r2SCAN+rVV10 with HSE06 band edges predicts that a Se vacancy (VSe) in NaSmSe$_2$ (R-3m) (remark: further charges may be stable; 4f levels left out) has a transition level ε(+/2+) measured from the VBM of 1.57 eV and a transition level ε(+/2+) measured down from the CBM of 0.97 eV.
r²SCAN gives the (0001) surface plane of Ba$_3$(PO$_4$)$_2$ (R-3m) a surface ionization energy of 4.50 eV.
HSE06 predicts that PbMnO$_3$ (C2/c) has a computed energy band gap of 2.20 eV.
r2SCAN+rVV10 predicts that tetragonal lead tetrafluoride (001)/hexagonal molybdenum ditelluride (0001) has an ideal work of separation (W$_{sep}$) of 0.487 J/m² and a minimum atom–atom distance between film and substrate of 2.84 Å.
r2SCAN+rVV10 predicts that cubic lithium chloride (100)/cubic boron nitride (100) has an ideal work of separation (W$_{sep}$) of 1.16 J/m², a minimum atom–atom distance between film and substrate of 1.96 Å and an interface dipole potential step ΔV of -0.714 eV.
r²SCAN predicts that SrSO$_4$ (Cmcm) has an energy offset between the first and second valence bands of 0.00 eV.
r2SCAN+rVV10 shifted to the HSE06 gap predicts that C$_{11}$H$_{10}$ClN$_3$O (P-1) has a refractive index extrapolated to infinite wavelength of 1.80, a high-frequency dielectric constant of 3.24, an index of refraction at 589 nm of 1.85, a Δn(λ → ∞) of 0.446, a birefringence Δn at 589 nm of 0.511 and an Abbe coefficient of 21.
r²SCAN predicts that CsCl-type CoSi (Pm-3m) (-3% biaxial strain in the (001) plane) has a magnetization M of 0.34 μB per atom.
LDA gives NaLiIn$_2$Te$_4$ (I-4) (+4.5% [001]/[100] shear strain) a computed energy band gap of 1.14 eV.
r²SCAN predicts that NbVFe$_2$Sb$_2$ (Pm) has a computed energy band gap of 0.00 eV.
r²SCAN gives ZnHfN$_2$ (I-42d) (remark: signs depend on the cell's orientation) an ionic contribution to the clamped EO tensor element r$_{63}$ of -0.96 pm/V and an ionic contribution to the clamped EO tensor element r$_{41}$ of -0.76 pm/V.
r2SCAN+U predicts that barbosalite (Fe$_3$(PO$_4$)$_2$(OH)$_2$) has an elastic stiffness constant C$_{44}$ of 54.1 GPa, an elastic stiffness constant C$_{55}$ of 62.8 GPa, an elastic stiffness constant C$_{66}$ of 68.0 GPa, an elastic stiffness constant C$_{15}$ of 10.1 GPa, an elastic stiffness constant C$_{25}$ of 1.5 GPa and an elastic stiffness constant C$_{35}$ of 3.4 GPa.
r²SCAN predicts that Sn$_3$(PO$_4$)$_2$ (C2/c) has an effective electron mass along a* of 0.63 mₑ, an electron effective mass along c of 0.82 mₑ and an electron effective mass along [010] of 0.89 mₑ.
r2SCAN and r2SCAN+rVV10 gives HgCd$_3$S$_4$ (P-43m) (remark: signs depend on the cell's orientation) a r41 (electronic contribution) of -2.84 pm/V.
r2SCAN+rVV10 gives C$_{26}$H$_{24}$CuF$_2$N$_4$O$_8$ (P-1) a N 2p electron count per atom (filled states) of 3.8, a barycentre of the filled part of the N 2p band referenced to the valence band edge E$_v$ of -5.27 eV, a H 1s electron count per atom (filled states) of 0.6, a barycentre of the filled part of the H 1s band referenced to the valence band edge E$_v$ of -6.37 eV, a Cu 3d electron count per atom (filled states) of 9.3 and a barycentre of the filled part of the Cu 3d band referenced to the valence band edge E$_v$ of -1.98 eV.
r2SCAN + spin-orbit coupling gives p-type conduction in ScSbS$_3$ (P2$_1$/m) (remark: The undoped crystal's own electrons and holes change the coefficient by 10 μV/K or more up to 10¹⁸ per cm³ at 900 K, and the second set's often at heavier doping and lower temperature too. Those values hang on the gap, and on giving electrons and holes the same relaxation time. r2SCAN usually makes a gap too narrow. HSE06 gives these bands a gap of 1.31 eV) a Seebeck coefficient at 600 K and a carrier concentration of 1e+18 cm⁻³ of 534 μV/K, a Seebeck coefficient at 600 K and a carrier concentration of 1e+19 cm⁻³ of 337 μV/K, a Seebeck coefficient at 600 K and a carrier concentration of 1e+20 cm⁻³ of 154 μV/K and a Seebeck coefficient at 600 K and a carrier concentration of 1e+21 cm⁻³ of 39 μV/K.